Calculated properties

| Formula | Space group | Theory | Result |
|---|---|---|---|
| Ge3La2PRh4 | P-4m2 | DFT (r2SCAN) | average Bader volume per La atom 20.5 Å^3; average Bader volume per Rh atom 19.2 Å^3; average Bader volume per Ge atom 16.2 Å^3; average Bader volume per P atom 16.4 Å^3 |
| Ba3Zn2In | P4/mmm | DFT (r2SCAN) | average Bader volume per Ba atom 31.4 Å^3; average Bader volume per Zn atom 37.2 Å^3; average Bader volume per In atom 44.5 Å^3 |
| C14H14O3 | P2_1 | r²SCAN+rVV10 | average Bader volume per C atom 9.6 Å^3; average Bader volume per H atom 6.0 Å^3; average Bader volume per O atom 17.0 Å^3 |
| P5Rh6Sr2 | I4/mmm | DFT (r2SCAN) | average Bader volume per Sr atom 18.5 Å^3; average Bader volume per Rh atom 16.4 Å^3; average Bader volume per P atom 18.1 Å^3 |
| Ta4Nb4Pd | I4/mmm | DFT (r2SCAN) | average Bader volume per Ta atom 17.7 Å^3; average Bader volume per Nb atom 16.9 Å^3; average Bader volume per Pd atom 19.9 Å^3 |
| AsIn2Y5 | I4/mcm | DFT (r2SCAN) | average Bader volume per Y atom 20.0 Å^3; average Bader volume per In atom 38.3 Å^3; average Bader volume per As atom 38.7 Å^3 |
| Cl6CsErMn | P312 | r²SCAN+U+rVV10 | average Bader volume per Cs atom 39.0 Å^3; average Bader volume per Er atom 14.2 Å^3; average Bader volume per Mn atom 11.3 Å^3; average Bader volume per Cl atom 33.4 Å^3 |
| AlCo2Y | Pmma | DFT (r2SCAN) | average Bader volume per Y atom 15.9 Å^3; average Bader volume per Co atom 15.7 Å^3; average Bader volume per Al atom 19.7 Å^3 |
| Y3RhZn | Fmmm | DFT (r2SCAN) | average Bader volume per Y atom 18.7 Å^3; average Bader volume per Rh atom 31.7 Å^3; average Bader volume per Zn atom 31.1 Å^3 |
| La3AgAu3 | Imm2 | DFT (r2SCAN) | average Bader volume per La atom 23.7 Å^3; average Bader volume per Ag atom 25.0 Å^3; average Bader volume per Au atom 30.7 Å^3 |
| Cu6GeS8Ta | P6_3mc | DFT (r2SCAN) | average Bader volume per Cu atom 13.6 Å^3; average Bader volume per Ge atom 13.6 Å^3; average Bader volume per Ta atom 12.7 Å^3; average Bader volume per S atom 24.4 Å^3 |
| GeSbTe2Y4 | P2/m | r²SCAN+rVV10 | average Bader volume per Y atom 16.8 Å^3; average Bader volume per Ge atom 36.5 Å^3; average Bader volume per Sb atom 40.7 Å^3; average Bader volume per Te atom 41.4 Å^3 |